Simulation summary

Compound & Symmetry & Method & Remark & Result \\
\hline
tetragonal CdP$_{2}$ & I4$_{1}$22, No. 98 & HSE06 & - & unit-cell volume 269.4 Å³; number of formula units Z 4 \\
rhombohedral S & - & PET-OMAD-S+D3(BJ) (machine-learned potential) & - & unit-cell volume (hexagonal axes, 18 atoms) 359.7 Å³; volume per atom 19.98 Å³ \\
monoclinic CGd$_{4}$N$_{2}$Se & P2$_{1}$/m, No. 11 & r²SCAN & - & unit-cell volume 287.8 Å³; number of atoms in the cell 16 \\
CsNa2Bi & Fm-3m & LDA & - & unit-cell volume (16 atoms) 505.8 Å³; volume per atom 31.61 Å³ \\
trigonal Mg$_{4}$O$_{8}$SiTi & P3m1, No. 156 & PET-OMAD-S (machine-learned potential) & - & unit-cell volume (Z = 1) 152.6 Å³; volume per atom 10.90 Å³ \\
SrAgNiF6 & P-31c & PBE+U & - & unit-cell volume (18 atoms) 281.3 Å³; volume per atom 15.63 Å³ \\
Sn2STe & Pm & PBEsol & - & unit-cell volume (4 atoms) 116.0 Å³ \\
Au6Sn2Bi3Sb & Amm2 & PBEsol & - & unit-cell volume 570.9 Å³; number of formula units Z 2; volume per atom 23.79 Å³ \\
orthorhombic MgO$_{4}$Tl$_{2}$ & Imma, No. 74 & r²SCAN & - & unit-cell volume 384.2 Å³; number of formula units Z 4 \\
trigonal La$_{4}$O$_{9}$Sc$_{2}$ & P-3m1, No. 164 & HSE06 & - & unit-cell volume (15 atoms) 218.8 Å³; volume per atom 14.59 Å³ \\
cubic Sb$_{4}$Se$_{8}$Si & F-43m, No. 216 & r²SCAN & - & unit-cell volume 1528 Å³; number of atoms in the cell 52 \\
trigonal As$_{3}$B$_{2}$Ga$_{2}$Sb & P3m1, No. 156 & PET-MAD-S 1.6 (machine-learned potential) & - & unit-cell volume 153.7 Å³; number of formula units Z 1 \\
orthorhombic GeRb$_{2}$Sb$_{2}$ & Ibam, No. 72 & r2SCAN+rVV10 & - & unit-cell volume (20 atoms) 789.2 Å³ \\
Sb & Pm-3m & r2SCAN+D3(BJ) & - & unit-cell volume (1 atom) 28.67 Å³; volume per atom 28.67 Å³ \\
trigonal N$_{3}$TiVZr & P312, No. 149 & PET-OMat-S (machine-learned potential) & - & unit-cell volume 126.4 Å³; number of formula units Z 2 \\
tetragonal CrO$_{4}$Y & I4$_{1}$/amd, No. 141 & B3LYP & - & unit-cell volume 322.3 Å³; number of atoms in the cell 24 \\
Na3SeF & Pm-3m & r²SCAN & - & unit-cell volume (5 atoms) 89.75 Å³; volume per atom 17.95 Å³ \\
WZ InP & - & PBEsol & - & unit-cell volume 101.5 Å³; number of formula units Z 2 \\
orthorhombic ordered Ba$_{0.5}$Ca$_{0.5}$TiO$_{3}$ & Amm2, No. 38 & rigid-ion Morse (force field) & doubtful & unit-cell volume (20 atoms) 242.3 Å³; volume per atom 12.11 Å³ \\
triclinic HKO$_{3}$S & P-1, No. 2 & r²SCAN & - & unit-cell volume 161.3 Å³; number of formula units Z 2; volume per atom 13.44 Å³ \\
low cristobalite (O$_{2}$Si) & - & Vashishta (force field) & - & unit-cell volume (12 atoms) 162.5 Å³; volume per atom 13.55 Å³ \\
tetragonal BaNb$_{2}$O$_{6}$Sn & P4/mmm, No. 123 & PBEsol & - & unit-cell volume (Z = 1) 132.5 Å³ \\
Ge2Si & Imma & r²SCAN & - & unit-cell volume 3415 Å³; number of atoms in the cell 156 \\
monoclinic CsLaO$_{4}$Ti & P2$_{1}$, No. 4 & HSE06 & - & unit-cell volume 306.9 Å³; number of atoms in the cell 14 \\
monoclinic Au$_{2}$Cl$_{2}$CsF$_{4}$Rb & Cm, No. 8 & PBEsol & - & unit-cell volume 513.8 Å³; number of formula units Z 2 \\
orthorhombic CsHgTe$_{3}$Y & Cmcm, No. 63 & r2SCAN+rVV10 & - & unit-cell volume 879.1 Å³; number of formula units Z 4 \\
L11 CuPt & - & MACE-MPA-0 (machine-learned potential) & - & unit-cell volume (hexagonal axes) 83.94 Å³; number of atoms in the cell 6; volume per atom 13.99 Å³ \\
orthorhombic Al$_{2}$O$_{3}$ & Cmc2$_{1}$, No. 36 & r²SCAN & - & unit-cell volume (20 atoms) 262.8 Å³ \\
B2 RuSc & - & WC & - & unit-cell volume (Z = 1) 32.01 Å³ \\
monoclinic HfN$_{6}$W$_{5}$ & C2/m, No. 12 & PBE & - & unit-cell volume 263.9 Å³; number of atoms in the cell 24 \\
tetragonal SbScV & I4/mmm, No. 139 & PBEsol & - & unit-cell volume 226.6 Å³; number of atoms in the cell 12 \\
orthorhombic CaGeO$_{4}$Pb & Fdd2, No. 43 & r²SCAN & - & unit-cell volume (Z = 8) 836.6 Å³ \\